Simulation summary

1. Al$_{3}$Pd$_{2}$Ca$_{4}$ (No. 12): r2SCAN unit cell volume (18 atoms) 441.5 Å³
2. Co2CuAg3Al4 (Amm2): EAM (force field) unit-cell volume (20 atoms) 304.8 Å³
3. ZnCdSeTe (R3m): PBEsol conventional cell volume (hexagonal axes) 336.3 Å³, number of atoms in the cell 12, volume per atom 28.03 Å³
4. potassium tetrafluorocuprate(II) (No. 64): r²SCAN+U unit-cell volume 433.2 Å³, number of formula units Z 4